{"compound": "Ti₂C (100) surface", "space_group": "#227", "method": "r²SCAN", "remark": "on (100), O next to Ti, H to C and Ti", "dissociation barrier of adsorbed H₂O (r2SCAN) [eV]": 0.44, "ETS(H₂O dissociation, r²SCAN) [eV]": -0.302}
{"compound": "WTa₄GeB₂ (001) surface", "space_group": "#140", "method": "r²SCAN", "remark": "on the Ta side of (001), next to Ta", "dissociation barrier of adsorbed H₂O (r2SCAN) [eV]": 0.09, "r²SCAN co-adsorption energy of adjacent H₂O fragments [eV]": -3.50, "ETS(H₂O dissociation, r²SCAN) [eV]": -0.889}